Computed values

- Cs$_2$TcOF$_5$ (space group I4mm): DFT-r2SCAN net magnetic moment per f.u. 2.00 μB
- Sc$_2$HfPb$_2$N$_2$ (space group P$\bar{3}$m1): DFT-r2SCAN (remark: the magnetic order is undecided) net magnetic moment per f.u. 0.00 μB
- SrSbO$_3$ (space group R$\bar{3}$): DFT-r2SCAN net magnetic moment per f.u. 0.00 μB
- Ba$_3$ZrO$_5$ (space group P4/mmm): DFT-r2SCAN net magnetic moment per f.u. 0.00 μB
- Ga3O4 (space group R3m): DFT-r2SCAN net magnetic moment per f.u. 0.00 μB
- GdO$_2$ (space group Fm$\bar{3}$m): DFT-PBEsol (remark: another spin order may be lower) net magnetic moment per f.u. 6.0 μB
- YMn2O6 (space group P-31m): DFT-r2SCAN net magnetic moment per f.u. 5.00 μB
- Nb$_2$VCo$_3$ (space group P6$_3$/mmc): DFT-r2SCAN net magnetic moment per f.u. 1.21 μB